[DFT (r2SCAN)] La₂Ag₄ZnAl₃ intermetallic (P4̄m2, tetragonal): CIE 1976 lightness = 80, a* = -1, CIE b* = 4, CIELAB chroma = 4
[DFT (r2SCAN)] lanthanum silicide (La₂Si₃) (Imm2, orthorhombic), (013) surface plane (remark: on the LaSi side of (013), with the saddle 0.12 eV below the gas): kinetic barrier to dissociative adsorption of N₂ gas with the r2SCAN meta-GGA = 0.00 eV